Calculated properties

W in Im-3m by SevenNet-0 (machine-learned potential) -> volume of the unit cell (2 atoms) 32.47 Å³
ordered InAs0.25Sb0.75 in Pmm2 by rMS-RPBEl -> cell volume (8 atoms) 273.2 Å³
Cl6Rb2ScTl in Fm-3m by PET-OMat-S+D3(BJ) (machine-learned potential) -> volume of the conventional unit cell 1318 Å³, number of formula units Z 4
Li2Cd2BrCl5 in P1 by PBEsol -> unit cell volume 217.8 Å³, number of formula units Z 1
rock-salt GaN in Fm-3m by CHGNet 0.3.0+D3(BJ) (machine-learned potential) -> volume of the conventional unit cell 76.41 Å³, number of atoms in the cell 8
C18H12Br4 in P-1 by rVV10 -> conventional cell volume 424.7 Å³, number of atoms in the cell 34
CuIn2LiTe4 in I-42m by B3LYP -> volume of the unit cell 534.2 Å³, number of atoms in the cell 16
beta-BaZn2As2 in I4/mmm by PET-MAD-S 1.6 (machine-learned potential) -> conventional cell volume 230.8 Å³, number of formula units Z 2
C2GaMo3 in P6_3/mmc by SOGGA11 -> cell volume 150.4 Å³, number of atoms in the cell 12
NiO3Tl in P2_1/c by r²SCAN+U -> volume of the unit cell (Z = 4) 214.6 Å³
CeOBiS2 in P4/nmm by PBEsol -> unit cell volume (Z = 2) 209.9 Å³
GaInO3 in R32 by PBE -> conventional cell volume (hexagonal axes, 30 atoms) 349.4 Å³
PSr2 in R-3m by PBEsol -> conventional cell volume (hexagonal axes, Z = 3) 366.3 Å³
NbSi6Ti2 in C222 by r²SCAN+D3(BJ) -> cell volume 250.6 Å³, number of formula units Z 2
SbTeI in C2/m by BEEF-vdW -> unit-cell volume 485.8 Å³, number of formula units Z 4
AgZn in Fd-3m by PET-OMat-S (machine-learned potential) -> volume of the unit cell (16 atoms) 262.5 Å³